Simulation summary

BeCr₂PaO₆ in P1, No. 1 was studied in r2SCAN+U, where its effective mass of electrons equals 17.00 m₀. Within LDA, C₆N₆S₃ in P2₁, No. 4 is found to have an effective mass of electrons of 1.28 m₀.